compound	symmetry	system	theory	result
C14H28N2O4	No. 2	-	r2SCAN meta-GGA	r2SCAN band gap before spin-orbit correction 3.18 eV
Ba2CeMnO5	Cmc21	-	r²SCAN+U	ΔHf -2.97 eV/atom
Ca2MgPd4As3	P-4m2	-	r2SCAN meta-GGA	ΔHf -0.83 eV/atom
CsLuS2	R-3m	electrons	HSE06+SOC	Seebeck coefficient (1e+18 cm⁻³ doping, 300 K) -502 μV/K; Seebeck coefficient (1e+19 cm⁻³ doping, 300 K) -306 μV/K; Seebeck coefficient (1e+20 cm⁻³ doping, 300 K) -130 μV/K; Seebeck coefficient (1e+21 cm⁻³ doping, 300 K) -33 μV/K
Lu3Y3Ni2	Pmc21	-	r2SCAN meta-GGA	mean atomic volume 25.2 A^3/atom
Cd2SbAt	No. 122	-	r²SCAN+rVV10	main component Vzz of the EFG tensor at At -1.29 ×10²¹ V/m²; asymmetry parameter of the electric field gradient at At 0.00
Tl2Ag2NpS4	No. 12	-	r2SCAN meta-GGA	mean Bader effective charge QB of Tl 0.63 e; mean Bader effective charge QB of Ag 0.33 e; mean Bader effective charge QB of Np 2.01 e; mean Bader effective charge QB of S -0.98 e
orthorhombic V2O5 (100) surface	No. 59	8.8 Å slab	HISS	surface ionization potential (IP) 8.99 eV